## LaMg5Sb4 (P-3m1, trigonal)
r²SCAN+rVV10 results
bulk modulus: 50 GPa

## Ag3CuS2 (I4_1/a, tetragonal), electrons as charge carriers
r²SCAN + SOC results
highest power factor over relaxation time (300 K): 10 ×10¹⁰ W/(m K² s)
highest power factor over relaxation time (600 K): 27 ×10¹⁰ W/(m K² s)
highest power factor over relaxation time (900 K): 46 ×10¹⁰ W/(m K² s)

## Ba3Zn3In8 (Immm, orthorhombic)
DFT-r2SCAN results
interband ε2 (3 eV): 12
interband ε2 (5 eV): 3.7

## SrTi2O5 (C2, monoclinic), (001) facet, terminated by a half layer of Sr over O, from the bulk band edges
DFT-HSE06 results
surface ionization energy: 5.4 eV